Calculated properties

Li3SbO4 in P2/c, No. 13, Li antisite on the Sb site, in the growth that favours it most / r2SCAN with HSE06 band edges / formation energy (EF = Eg/2) 3.54 eV
Li2O in Fm-3m, Cu on Li's site, in the growth that favours it most / r2SCAN with HSE06 band edges / formation energy (EF = Eg/2) 1.23 eV
ordered Mg0.5Zn0.5Se in Cm, No. 8, Li incorporated on the Mg sublattice, site 2a at 0 0 0, in the growth that favours it most / r2SCAN+rVV10 with HSE06 band edges (remark: further charges may be stable) / formation energy (EF = Eg/2) 0.09 eV
Li4UO5 in I4/m, No. 87, U vacancy, in the growth that favours it most / r2SCAN with HSE06 band edges / formation energy (EF = Eg/2) 6.41 eV
AgCuCdSiTe4 in I-4, No. 82, Pm incorporated on the Cd sublattice, in the growth that favours it most / r2SCAN+rVV10 with HSE06 band edges / formation energy (EF = Eg/2) 1.93 eV
Ag2Zn3F8 in C2/m, Ag vacancy, in the growth that favours it most / r2SCAN with HSE06 band edges (remark: further charges may be stable; Its formation energy is below zero at every Fermi level, so either the crystal takes up this defect in bulk, or a competing phase that would limit it isn't listed) / formation energy (EF = Eg/2) -0.16 eV
ordered Cd0.25Zn0.75Te in P-43m, No. 215, Co incorporated on the Zn sublattice, in the growth that favours it most / r2SCAN+rVV10 with HSE06 band edges / formation energy (EF = Eg/2) 0.43 eV
ordered Mg0.5Cd0.5Te in Pmc2_1, No. 26, Te antisite on the Cd site, in the growth that favours it most / r2SCAN+rVV10 with HSE06 band edges / formation energy (EF = Eg/2) 1.58 eV
ordered Ba0.25Sr0.75F2 in Pm-3m, No. 221, O incorporated on the F sublattice, in the growth that favours it most / r2SCAN with HSE06 band edges / formation energy (EF = Eg/2) 1.29 eV
BaAl2Ge2O8 in C2/c, No. 15, Ga incorporated on the Ge sublattice, site 8f at 0.14 0.07 0.89, in the growth that favours it most / r2SCAN with HSE06 band edges / formation energy (EF = Eg/2) 1.01 eV
ordered Mg0.75Zn0.25O in Cmmm, No. 65, Mg vacancy, site 2a at 0 0 0, in the growth that favours it most / r2SCAN with HSE06 band edges / formation energy (EF = Eg/2) 0.93 eV
ZrS2 in P6_3mc, No. 186, native S interstitial, in the growth that favours it most / r2SCAN+rVV10 with HSE06 band edges / formation energy (EF = Eg/2) 1.34 eV
CuGaOS in P2_1/c, No. 14, F incorporated on the S sublattice, in the growth that favours it most / r2SCAN with HSE06 band edges / formation energy (EF = Eg/2) 1.15 eV
In4AsP3 in P-43m, C on P's site, in the growth that favours it most / r2SCAN+rVV10 with HSE06 band edges / formation energy (EF = Eg/2) 2.43 eV
C12H10CdN2O8 in P2/c, O vacancy, site 4g at 0.25 0.05 0.2, in equilibrium with the phases into which the crystal would decompose / r2SCAN+rVV10 with HSE06 band edges (remark: Its formation energy is below zero at every Fermi level, so either the crystal takes up this defect in bulk, or a competing phase that would limit it isn't listed) / formation energy (EF = Eg/2) -1.61 eV
GaAl2P3 in Cc, No. 9, Co incorporated on the Ga sublattice, in the growth that favours it most / r2SCAN with HSE06 band edges (remark: further charges may be stable) / formation energy (EF = Eg/2) 1.59 eV
chalcopyrite ZnSnP2 in I-42d, interstitial P, in the growth that favours it most / r2SCAN with HSE06 band edges / formation energy (EF = Eg/2) 3.05 eV
SrTiO3 in P4mm, No. 99, Sm incorporated on the Sr sublattice, in the growth that favours it most / r2SCAN with HSE06 band edges (remark: By its imaginary polar vibration the perfect crystal would distort at 0 K, and these numbers are for the undistorted form) / formation energy (EF = Eg/2) -1.64 eV
Ca3SiO in Imma, No. 74, La incorporated on the Ca sublattice, site 4e at 0 0.25 0.04, in the growth that favours it most / r2SCAN with HSE06 band edges / formation energy (EF = Eg/2) 0.44 eV
half-Heusler YPdBi, Y vacancy, in the growth that favours it most / r2SCAN with HSE06 band edges / formation energy (EF = Eg/2) 0.88 eV
Ca8AsP3I4 in R-3m, No. 166, As vacancy, in the growth that favours it most / r2SCAN+rVV10 with HSE06 band edges (remark: further charges may be stable) / formation energy (EF = Eg/2) -0.20 eV
thoreaulite (SnTa2O6), native Sn interstitial, in the growth that favours it most / r2SCAN with HSE06 band edges (remark: further charges may be stable) / formation energy (EF = Eg/2) 2.50 eV
ScSiSe3 in R-3, No. 148, I incorporated on the Se sublattice, in the growth that favours it most / r2SCAN+rVV10 with HSE06 band edges / formation energy (EF = Eg/2) 0.88 eV
I-Cu2WS4, Co incorporated on the Cu sublattice, in the growth that favours it most / r2SCAN+rVV10 with HSE06 band edges (remark: further charges may be stable) / formation energy (EF = Eg/2) 0.81 eV
α-B, Al substitutional, site 18h at 0.14 0.86 0.14, in the growth that favours it most / r2SCAN with HSE06 band edges / formation energy (EF = Eg/2) 2.11 eV
BaHfSi3O9 in P-6c2, No. 188, N incorporated on the O sublattice, site 6k at 0.42 0.28 0.25, in the growth that favours it most / r2SCAN with HSE06 band edges (remark: further charges may be stable) / formation energy (EF = Eg/2) 1.54 eV
ZnGa2GeN4 in I-42m, No. 121, Ga antisite on the Zn site, in equilibrium with the phases into which the crystal would decompose / r2SCAN with HSE06 band edges / formation energy (EF = Eg/2) -0.26 eV
SrSc2O4 in Pnma, Li on Sr's site, in the growth that favours it most / r2SCAN with HSE06 band edges / formation energy (EF = Eg/2) 0.08 eV
Al4C2SeS in I-4, No. 82, S vacancy, in the growth that favours it most / r2SCAN with HSE06 band edges (remark: further charges may be stable) / formation energy (EF = Eg/2) 1.41 eV
beta-WSi2, In incorporated on the Si sublattice, in the growth that favours it most / r2SCAN with HSE06 band edges / formation energy (EF = Eg/2) 1.64 eV
BaB2Se4 in Cccm, No. 66, native Ba interstitial, in the growth that favours it most / r2SCAN+rVV10 with HSE06 band edges (remark: further charges may be stable) / formation energy (EF = Eg/2) 3.60 eV
AuAlSe2 in Ibam, Si on Al's site, in the growth that favours it most / r2SCAN+rVV10 with HSE06 band edges / formation energy (EF = Eg/2) 1.60 eV